We ran DFT (LDA) on Fe4Ag5 (I4/mmm) (remark: another spin order may be lower) and found that its total spin moment is 10.46 μB per formula unit.
We ran DFT (LDA) on CoPt (P-3m1) (remark: other calculations of this phase find no net moment) and found that its total spin moment is 2.06 μB per formula unit.
We ran DFT-r2SCAN on Mn3Co2RuAs3 (Amm2) and found that its total spin moment is 12.6 μB per formula unit.
When Na2CdCl4 (Pbam) is calculated with r2SCAN+rVV10, the total spin moment is 0.00 μB per formula unit.
When Rb2TaNiS4 (Fddd) is calculated with r2SCAN+rVV10, the total spin moment is 1.00 μB per formula unit.
We ran DFT-r2SCAN on Na5CuOTe2 (P4mm) and found that its total spin moment is 0.00 μB per formula unit.
We ran PBE+U on Na7GdIn4 (C2221) (remark: another spin order may be lower) and found that its total spin moment is 8.26 μB per formula unit.
When Ag3SeF2 (P21/c) is calculated with r2SCAN+rVV10, the total spin moment is 0.00 μB per formula unit.
When Mn2HgGa (P4/mmm) is calculated with DFT-r2SCAN, the total spin moment is 0.00 μB per formula unit.
When RbFeSe2 (I-4m2) is calculated with DFT (LDA) (remark: not the ground state), the total spin moment is 0.00 μB per formula unit.
When LuNiO3 (Imma) is calculated with r2SCAN+U, the total spin moment is 1.0 μB per formula unit.
We ran HISS on CsMnBr3 (P63/mmc) (remark: not the ground state) and found that its total spin moment is 5.0 μB per formula unit.